| Compound | Symmetry | Method | Remark | Result |
|---|---|---|---|---|
| BaMn2Sb2 | I4/mmm | PBE0 | in its own antiferromagnetic order | magnetic moment 0.0 Bohr magnetons per atom |
| triclinic Ag₂F₃O | P1̄, #2 | r2SCAN+rVV10 | without LO-TO splitting | highest optical phonon frequency at Γ 1398 cm-1 |